Calculated properties

Pt3La2GeSi4 in P-4m2
functional: r2SCAN
mean atomic volume: 18.5 Å³/atom

Ti5VPd4 in P4/mmm
functional: r2SCAN
unscreened Drude plasma energy: 3.55 eV
smallest principal Drude plasma energy ħω_p: 2.72 eV
lowest plasmon energy: 11.23 eV
plasmonic quality factor −ε_1/ε_2 at 633 nm: 0.33
solar absorptance at zero transmittance: 38 %
daylight transmission at 10 nm thickness: 29 %

EuZnSi in P63/mmc
functional: HSE06
computed bandgap: 0.00 eV

Sc5As4P in I4/m
functional: r2SCAN
shear modulus: 62.3 GPa
Young's modulus E: 153 GPa
Poisson's ratio (μ): 0.23
crystallographic density D_x: 4.57 g/cc
K: 93.9 GPa
universal anisotropy: 0.36

Al2Cu2Ni2TiHf in P-4m2
functional: r2SCAN
ω_p: 3.48 eV
Fermi-surface rms average of v_F: 3.76 ×10⁵ m/s
ρ_0 × λ: 16.2 ×10⁻¹⁶ Ω m²
smallest principal plasma frequency: 3.42 eV
largest principal value of ω_p: 3.50 eV
ρλ along the most favorable axis: 16.1 ×10⁻¹⁶ Ω m²

SbAsO4 in P21/c
functional: r2SCAN+SOC
valence-band spin splitting Δ_v: 0.00 meV
valence-band linear Rashba/Dresselhaus spin-splitting coefficient: 0.00 eV Å
conduction band spin-splitting energy: 0.00 meV
conduction-band spin-splitting coefficient α: 0.00 eV Å

AlIrF6 in R-3
functional: LC-ωPBE
mean atomic volume: 11.7 Å³/atom

monolayer BiOCl in contact with W(110)
functional: r2SCAN+rVV10
remark: the sheet didn't stay whole
rigid work of separation: 0.617 J/m2
interfacial spacing: 2.53 Å
work function Φ of the contact: 4.98 eV
sheet-induced vacuum level shift: -0.682 eV

orthorhombic Zn2BaAs2
functional: r2SCAN+SOC
remark: The undoped crystal's own electrons and holes change the coefficient by 10 μV/K or more up to 10¹⁸ per cm³ at 600 K and up to 10¹⁹ at 900 K, and the second set's often at heavier doping and lower temperature too. Those values, of which some even have their sign reversed, hang on the gap, and on giving electrons and holes the same relaxation time. r2SCAN usually makes a gap too narrow. HSE06 gives these bands a gap of 0.72 eV
undoped conductivity σ divided by scattering time τ at 300 K: 0.00010 ×10¹⁸ per Ω m s
undoped conductivity σ divided by scattering time τ at 600 K: 0.031 ×10¹⁸ per Ω m s
undoped conductivity σ divided by scattering time τ at 900 K: 0.28 ×10¹⁸ per Ω m s

In5N2PAs2 in Imm2, neutral In vacancy (next to 3 N), 30-atom cell
functional: vdW-DF2
mean density of states in a window of roughly ±0.4 eV centred on E_F: 0.346 states/eV per atom

GaNaK2P2 in Ibam
functional: r2SCAN+rVV10
B_0: 29 GPa

Zn2Sr2O2SeS in P3m1, point defect Fe_{Zn}, Wyckoff position 1c at (2/3, 1/3, 0.26), chemical potential limit giving the lowest defect formation energy
functional: r2SCAN with HSE06 band edges
defect formation energy ΔH_D,q (q = +1, E_F = E_V): -0.72 eV
defect formation energy ΔH_D,q (q = 0, E_F = E_V): 0.45 eV
defect formation energy ΔH_D,q (q = -1, E_F = E_V): 3.46 eV

Al9Nb2Ti in Fmmm, under an applied pressure of 10 GPa
functional: PET-OMat-S (machine-learned potential)
lowest zone-center optical phonon frequency (negative if imaginary): 129.8 1/cm

TiSc2GeC in P4/mmm
functional: rVV10
remark: doubtful: it includes the strain energy of another functional's geometry
E_f: -0.65 eV atom⁻¹

IrO2(110) (P42/mnm) on top of HfS2(0001) (P-3m1)
functional: r2SCAN+rVV10
d_min (film–substrate): 2.88 Å
dipole-induced potential shift at the interface: 0.212 eV

SrPd5As2 in Immm
functional: r2SCAN
density of electronic states at ε_F: 0.67 per eV per atom